{"compound": "LiLuCl4", "space_group": "I41/a", "method": "PBEsol", "volume of the conventional unit cell (Z = 4) [Å³]": 510.8}
{"compound": "Cl8Hg2PdRb2", "space_group": "C2/m", "method": "PBE", "volume of the conventional unit cell (Z = 2) [Å³]": 822.4}